Simulation summary

With r²SCAN, we obtain for ReAlSi in Cmcm, #63 a net magnetic moment of 0.00 μB/formula unit.
Calculations on MnIr$_{2}$Al in P4/mmm, #123 with EV93 (remark: other calculations of this phase find no net moment) yield a net magnetic moment of 4.00 μB/formula unit.
Calculations on GdZnAsO in P4/nmm with r²SCAN yield a net magnetic moment of 0.00 μB/formula unit.
With r²SCAN, we obtain for BaVNiAsP in C222$_{1}$, #20 (remark: another spin order may be lower) a net magnetic moment of 1.07 μB/formula unit.
Calculations on K2NiF4-type Rb$_{2}$NiF$_{4}$ with r2SCAN+U yield a net magnetic moment of 0.00 μB/formula unit.
Calculations on K2Na2PdH4 in I4mm with r2SCAN+rVV10 yield a net magnetic moment of 0.00 μB/formula unit.
With r²SCAN, we obtain for TmTi$_{30}$C$_{31}$ in R-3, #148 (remark: 4f moments left out) a net magnetic moment of 0.00 μB/formula unit.
Calculations on Y$_{2}$NiCoO$_{6}$ in R-3, #148 with r2SCAN+U yield a net magnetic moment of 3.0 μB/formula unit.